Calculated properties

SrTe2O6 (P312); r2SCAN meta-GGA; electron effective mass for density of states calculations 1.5 mₑ; effective density of states in the conduction band at room temperature 4.8e+19 per cm³; E_CB2 − E_CB1 0.64 eV; hole effective mass 3.9 mₑ; valence band DOS mass 5.2 mₑ; NV (300 K) 3e+20 per cm³
CrFrTe2 (R3m); r2SCAN+rVV10; electron effective mass for density of states calculations 6.6 mₑ; effective density of states in the conduction band at room temperature 4.2e+20 per cm³; energy difference from the first conduction band to the next with the same spin 0.17 eV; hole effective mass 0.95 mₑ; valence band DOS mass 2.1 mₑ; NV (300 K) 7.7e+19 per cm³
InAu2AsSe4 (P1); r2SCAN+rVV10; electron effective mass for density of states calculations 0.86 mₑ; effective density of states in the conduction band at room temperature 2e+19 per cm³; E_CB2 − E_CB1 0.84 eV; hole effective mass 0.92 mₑ; valence band DOS mass 1.6 mₑ; NV (300 K) 5.1e+19 per cm³
double perovskite MoNiBa2O6; r2SCAN+U; electron effective mass for density of states calculations 4.5 mₑ; effective density of states in the conduction band at room temperature 2.4e+20 per cm³; energy difference from the first conduction band to the next with the same spin 0.13 eV; hole effective mass 2.6 mₑ; valence band DOS mass 7.4 mₑ; NV (300 K) 5.1e+20 per cm³
TlGeIrO6 (P-31c); r2SCAN meta-GGA; electron effective mass for density of states calculations 4.0 mₑ; effective density of states in the conduction band at room temperature 2e+20 per cm³; energy difference from the first conduction band to the next with the same spin 0.23 eV; hole effective mass 0.97 mₑ; valence band DOS mass 3.9 mₑ; NV (300 K) 2e+20 per cm³
Cs4Au2BiSb (Amm2); r2SCAN+rVV10; electron effective mass for density of states calculations 1.4 mₑ; effective density of states in the conduction band at room temperature 4.3e+19 per cm³; E_CB2 − E_CB1 0.59 eV; hole effective mass 1.8 mₑ; valence band DOS mass 1.9 mₑ; NV (300 K) 6.4e+19 per cm³
Tl2Cu(SeO4)2·6H2O Tutton's salt; r2SCAN meta-GGA; electron effective mass for density of states calculations 15 mₑ; effective density of states in the conduction band at room temperature 1.4e+21 per cm³; energy difference from the first conduction band to the next with the same spin 0.00 eV; separation between the spin-up and spin-down conduction band minima 2.10 eV; valence band DOS mass 14 mₑ; NV (300 K) 1.3e+21 per cm³
Cs2KErF6 (I4/m); r2SCAN meta-GGA; electron effective mass for density of states calculations 0.48 mₑ; effective density of states in the conduction band at room temperature 8.3e+18 per cm³; E_CB2 − E_CB1 1.07 eV; hole effective mass 23 mₑ; valence band DOS mass 26 mₑ; NV (300 K) 3.3e+21 per cm³